Ag<sub>2</sub>HgTcF<sub>8</sub> (space group P2/m) by r2SCAN shifted to the HSE06 gap → n(589 nm) at 41° from the a axis 1.68, refractive index along the b axis at 589 nm 1.74, 589 nm refractive index for polarization 44° off the c-axis 1.82
Ta6FeAs2 (space group P-62m) by r²SCAN (remark: metallic, and in good metals electrons carry most of the heat) → bulk modulus divided by modulus of rigidity 2.39, v<sub>l</sub> 4.81 km s⁻¹, transverse wave speed c<sub>T</sub> 2.49 km s⁻¹, Debye sound velocity v<sub>D</sub> 2.79 km s⁻¹, Debye temperature T<sub>D</sub> 327 K, κ<sub>ph</sub>,min 0.85 W/(m K)
(ZnO)<sub>0.73</sub>(SiO<sub>2</sub>)<sub>0.27</sub> glass by r2SCAN+rVV10 (remark: a learned potential made the glass) → dens. 4.43 g cm⁻³
TlAlS2 (space group C2/c) by HSE06 (remark: doubtful: it relaxed to a cell whose proportions differ from the given one's by over 8%) → calculated E<sub>g</sub>^dir 3.296 eV
HfMoGa<sub>6</sub> (space group P4/mmm), neutral Hf-on-Ga antisite defect (next to 8 Ga and 4 Hf), supercell size: 32 atoms, reference: pure elements by r²SCAN → ΔE<sub>f</sub> 1.30 eV
La<sub>4</sub>CoPdI<sub>2</sub> (space group P2/m) by r2SCAN+rVV10 → interband ε<sub>2</sub> at 3 eV 9.0, interband ε<sub>2</sub> at 5 eV 6.9
Mg<sub>3</sub>Ni<sub>2</sub>In<sub>7</sub> (space group Cmmm) by r²SCAN → C<sub>11</sub> 108 GPa, C<sub>12</sub> 41.4 GPa, C<sub>13</sub> 38.3 GPa, C<sub>22</sub> 77.9 GPa, C<sub>23</sub> 45.5 GPa, C<sub>33</sub> 100 GPa
C<sub>3</sub>H<sub>10</sub>Mn<sub>2</sub>N<sub>2</sub>Se<sub>2</sub> (space group Cmc2<sub>1</sub>) by r2SCAN+rVV10 → centroid of the N-projected phonon DOS 638 cm-1, centroid of the H-projected phonon DOS 1709 cm-1, centroid of the Mn-projected phonon DOS 166 cm-1, centroid of the C-projected phonon DOS 805 cm-1, centroid of the Se-projected phonon DOS 133 cm-1
Nb2TiMo (space group P4/mmm), +1% uniaxial strain along [001] by PBEsol → cell volume per atom 16.6 Å^3/atom
BaAuSeF (space group Cmme) by r²SCAN → average Bader volume per Ba atom 24.8 Å^3, average Bader volume per Au atom 24.8 Å^3, average Bader volume per Se atom 30.0 Å^3, average Bader volume per F atom 15.0 Å^3
interface of InAs<sub>1−x</sub>P<sub>x</sub> (x = 0.9375) with In<sub>0.875</sub>Ga<sub>0.125</sub>As<sub>0.9375</sub>P<sub>0.0625</sub>, strained to InP (110) by HSE06 + SOC → band offset CBM(In<sub>0.875</sub>Ga<sub>0.125</sub>As<sub>0.9375</sub>P<sub>0.0625</sub>) − CBM(InAs<sub>0.0625</sub>P<sub>0.9375</sub>) -0.342 eV, band offset VBM(InAs<sub>0.0625</sub>P<sub>0.9375</sub>) − VBM(In<sub>0.875</sub>Ga<sub>0.125</sub>As<sub>0.9375</sub>P<sub>0.0625</sub>) -0.511 eV, calculated band gap E<sub>g</sub> of InAs<sub>0.0625</sub>P<sub>0.9375</sub> 1.313 eV, calculated band gap E<sub>g</sub> of In<sub>0.875</sub>Ga<sub>0.125</sub>As<sub>0.9375</sub>P<sub>0.0625</sub> 0.460 eV
WPt<sub>9</sub>Al<sub>2</sub> (space group P4/mmm) by r²SCAN → intraband plasma frequency 2.65 eV, Fermi-surface rms average of v<sub>F</sub> 2.84 ×10⁵ m/s, ρ·λ 21.8 ×10⁻¹⁶ Ω m², smallest intraband plasma frequency 1.86 eV, largest principal plasma frequency 2.97 eV, ρλ product along the best axis 17.1 ×10⁻¹⁶ Ω m²
rutile-type OsO<sub>2</sub> by r²SCAN → visible light transmission (VLT) through a 10 nm film 76 %, bandwidth of hyperbolic dispersion 0.00 eV, avg. Im ε<sub>inter</sub> for λ from 800 to 2500 nm 28
ScTaPd14 (space group P4/mmm) by r²SCAN → interband ε<sub>2</sub> at 3 eV 16, interband ε<sub>2</sub> at 5 eV 6.3
Ca2Mg3Au2In (space group Cm) by r²SCAN → Ca 3d projected DOS at the Fermi level (states/eV per Ca atom) 0.49, Au 5d projected DOS at the Fermi level (states/eV per Au atom) 0.046, In 5s projected DOS at the Fermi level (states/eV per In atom) 0.042, In 5p projected DOS at the Fermi level (states/eV per In atom) 0.72
C<sub>10</sub>H<sub>14</sub>N<sub>8</sub>O<sub>5</sub> (space group Pmmn) by HSE06 → calculated band gap 6.35 eV